Simulation summary

[DFT (r2SCAN)] Pd6BiSb [P4/mmm, #123]: resistivity times mean free path along worst axis = 12.7 ×10⁻¹⁶ Ω m²